formula; symmetry; method; result
CsK₂IrO₂; Pnnm, orthorhombic; r²SCAN+rVV10; "energy above the ground-state hull 70 meV atom⁻¹; cohesive energy of the solid 3.72 eV/atom; mass density 5.06 g/cc; heat of formation with spin-orbit effects included -1.059 eV/atom"
Cr7Te8; C2/m; r2SCAN; average volume per atom 24.4 Å³/atom
Rb₃LiMn₂Cl₉; P3̄m1, trigonal; HSE06; calculated band gap in one spin channel 5.13 eV
InSbO4; Cmcm; MS-PBEl; average volume per atom 15.1 Å³/atom
K3MnN3; C2/m; r2SCAN; "number of electrons in occupied 3p states per K atom 6.0; K 3p-band center vs. VBM (occupied states) -14.40 eV; number of electrons in occupied 3d states per Mn atom 5.1; Mn 3d-band center vs. VBM (occupied states) -3.64 eV; number of electrons in occupied 2p states per N atom 4.2; N 2p-band center vs. VBM (occupied states) -2.53 eV"
InNbS₂; P6₃/mmc, hexagonal; r2SCAN; calculated band gap Eg 0.00 eV
CrGeNbO6; P42nm; r²SCAN+U; "principal EFG component Vzz at the Cr site 0.61 ×10²¹ V/m²; ηQ(Cr) 0.58; Cr quadrupolar coupling constant CQ (absolute value) 2.20 MHz; highest-frequency Cr NQR line 1.16 MHz; principal EFG component Vzz at the Ge site 2.88 ×10²¹ V/m²; ηQ(Ge) 0.74"
Zr₈Te₂S; C2/m, monoclinic; r2SCAN; "ratio of absorption cross-section to particle volume for a small sphere suspended in water at wavelengths of 400 to 700 nm 14 μm²/μm³; ratio of absorption cross-section to particle volume for a small sphere suspended in water at wavelengths of 700 to 1350 nm 5.0 μm²/μm³"
PtB; P3̄m1, trigonal; r2SCAN; "unscreened free-electron (Drude) plasma energy 3.32 eV; lowest bare plasma energy over all polarisations 2.04 eV; interband threshold energy Eib 0.41 eV; solar absorptance of an opaque sample 49 %; visible transmittance T_vis at a film thickness of 10 nm 18 %; avg. Im ε_inter for λ from 800 to 2500 nm 21"
TlInZn₂Bi₂; Cm, monoclinic; r2SCAN; density of states within about 0.4 eV of the Fermi energy 0.381 states/eV per atom
TaNbCo₂P₂; Pmn2₁, orthorhombic; SevenNet-l3i5 (machine-learned potential); "aggregate shear-wave velocity VS 2.867 km s⁻¹; Debye temperature from elastic constants 409.8 K"
CsNaSnO₃; Cmcm, orthorhombic; r2SCAN; VB1–VB2 splitting 0.00 eV